Calculated properties

Crystal	Symmetry	Theory	Refractive index at long wavelengths	Electronic permittivity	Refractive index at 589 nm	Birefringence at long wavelengths	Birefringence at 589 nm	Onset of direct absorption at 1 per μm [eV]
sodium thallium indium bromide NaTl3In2Br6	#12	r2SCAN+rVV10 shifted to the HSE06 gap	2.24	5.01	2.42	0.024	0.014	2.49
Cs2NaBAs2	#12	r2SCAN+rVV10 shifted to the HSE06 gap	2.29	5.24	2.66	0.369	0.701	2.46